Task: estimate the r2SCAN result for Nb4SnSiC2 (space group #187).
Answer: resistivity–mean free path product along the worst axis 37.8 ×10⁻¹⁶ Ω m²

Task: estimate the r2SCAN result for SnPO3F (space group P21/c) (remark: doubtful: it includes the strain energy of another functional's geometry).
Answer: ΔEf -2.24 eV per atom